Simulation summary

Within rVV10, a neutral Mo monovacancy (next to 2 Mo, 5 Se and 1 Te) in ordered MoSe₁.₅Te₀.₅ [Pm] (24-atom cell, from the pure elements) is found to have a formation energy of 2.5 eV.
Conduction electrons in NaBe₄SbO₇ [P6₃mc] was studied in HSE06 with spin–orbit coupling, where its highest power factor over relaxation time (300 K) equals 6.8 ×10¹⁰ W/(m K² s), its highest power factor over relaxation time (600 K) equals 20 ×10¹⁰ W/(m K² s) and its highest power factor over relaxation time (900 K) equals 32 ×10¹⁰ W/(m K² s).